{"compound": "francium uranium zirconium telluride FrUZrTe5", "space_group": "Pmma, No. 51", "method": "r²SCAN+rVV10", "total DOS at the Fermi energy calculated with SOC [per eV per atom]": 0.37}
{"compound": "Zn4P6ON12", "space_group": "I-43m, No. 217", "system": "F atom occupying an O lattice site", "method": "r²SCAN with HSE06 band edges", "E_ZPL (hole capture, initial charge -1) [eV]": 3.04, "reorganization energy for hole capture by the q = -1 defect [eV]": 1.28, "mean phonon energy of the q → q + 1 hole-capture transition with q = -1 [meV]": 37, "Huang–Rhys factor S (lower bound, hole capture, q = -1)": 35.0, "classical hole capture barrier (q = -1) [eV]": 0.60, "Eem (radiative h⁺ capture, initial charge -1) [eV]": 1.75}
{"compound": "Cd2TeSe", "space_group": "P-4m2, No. 115", "method": "r2SCAN meta-GGA", "ordinary refractive index": 2.667, "refractive index for light polarized along the c axis": 2.664}
{"compound": "mercury tungsten oxide HgWO4", "space_group": "C2/c, No. 15", "method": "r²SCANh", "low-frequency dielectric constant": 11.8}